Simulation summary

crystal & space group & theory & result \\
\hline
tetragonal CuRh2O4 & - & r²SCAN & average phonon frequency 360 cm^-1; Debye temperature from the first moment of the phonon density of states 691 K; maximum phonon gap width Δω_max 62 cm^-1; ZPVE 67.0 meV per atom; gravimetric heat capacity at constant volume (298 K) 0.398 J/(g K) \\
Sr3CaRhO6 & R-3c & r²SCAN & centroid of the Sr-projected phonon DOS 140 cm^-1; centroid of the Ca-projected phonon DOS 252 cm^-1; centroid of the Rh-projected phonon DOS 255 cm^-1; centroid of the O-projected phonon DOS 373 cm^-1 \\
monoclinic LiTlHPO3 & C2, #5 & r²SCAN+rVV10 & centroid of the Li-projected phonon DOS 445 cm^-1; centroid of the Tl-projected phonon DOS 51 cm^-1; centroid of the H-projected phonon DOS 1398 cm^-1; centroid of the P-projected phonon DOS 570 cm^-1; centroid of the O-projected phonon DOS 459 cm^-1 \\
rhombohedral CsICl2 & R-3m, #166 & r²SCAN+rVV10 & centroid of the Cs-projected phonon DOS 50 cm^-1; centroid of the I-projected phonon DOS 87 cm^-1; centroid of the Cl-projected phonon DOS 143 cm^-1 \\
tetragonal MnC4N6 & P42/mnm, #136 & r²SCAN & centroid of the Mn-projected phonon DOS 169 cm^-1; centroid of the C-projected phonon DOS 837 cm^-1; centroid of the N-projected phonon DOS 580 cm^-1 \\
orthorhombic K2IrCl5·H2O & Pnma, #62 & r²SCAN & centroid of the K-projected phonon DOS 95 cm^-1; centroid of the Ir-projected phonon DOS 147 cm^-1; centroid of the O-projected phonon DOS 468 cm^-1; centroid of the H-projected phonon DOS 1657 cm^-1; centroid of the Cl-projected phonon DOS 180 cm^-1 \\
rhombohedral YCu3S3 & R-3, #148 & r²SCAN & centroid of the Y-projected phonon DOS 146 cm^-1; centroid of the Cu-projected phonon DOS 104 cm^-1; centroid of the S-projected phonon DOS 257 cm^-1 \\
hexagonal CsAlF4 & P-62m, #189 & r²SCAN & centroid of the Cs-projected phonon DOS 66 cm^-1; centroid of the Al-projected phonon DOS 454 cm^-1; centroid of the F-projected phonon DOS 316 cm^-1 \\